Calculated properties

When orthorhombic SiP2 (Pbam) (temperature: 300, bands: hse06, carriers: holes, doping: 19) is calculated with r²SCAN's bands fitted to HSE06's (with spin-orbit coupling), the energy gap E_g of the band structure used, at the HSE06+SOC level is 2.03 eV. We ran r²SCAN's bands fitted to HSE06's (with spin-orbit coupling) on AcAl2H (P3m1) (temperature: 300, bands: hse06, carriers: holes, doping: 19) and found that its energy gap E_g of the band structure used, at the HSE06+SOC level is 0.29 eV. We ran r²SCAN's bands fitted to HSE06's (with spin-orbit coupling) on Li4MgSeS2 (R-3m) (temperature: 300, bands: hse06, carriers: holes, doping: 19) and found that its energy gap E_g of the band structure used, at the HSE06+SOC level is 4.06 eV. When RbGaSbH (P3m1) (temperature: 300, bands: hse06, carriers: electrons, doping: 19) is calculated with r²SCAN's bands fitted to HSE06's (with spin-orbit coupling), the energy gap E_g of the band structure used, at the HSE06+SOC level is 1.14 eV. When GeP2 (Pnma) (temperature: 300, bands: hse06, carriers: holes, doping: 19) is calculated with r²SCAN's bands fitted to HSE06's (with spin-orbit coupling), the energy gap E_g of the band structure used, at the HSE06+SOC level is 1.91 eV. When CuBe2BS4 (I-4) (temperature: 300, bands: hse06, carriers: holes, doping: 19) is calculated with r²SCAN's bands fitted to HSE06's (with spin-orbit coupling), the energy gap E_g of the band structure used, at the HSE06+SOC level is 3.04 eV. We ran r²SCAN's bands fitted to HSE06's (with spin-orbit coupling) on Rb2PtS2 (Immm) (temperature: 300, bands: hse06, carriers: holes, doping: 19) and found that its energy gap E_g of the band structure used, at the HSE06+SOC level is 2.39 eV. We ran r²SCAN's bands fitted to HSE06's (with spin-orbit coupling) on α-Si3N4 (P31c) (temperature: 300, bands: hse06, carriers: electrons, doping: 19) and found that its energy gap E_g of the band structure used, at the HSE06+SOC level is 6.14 eV.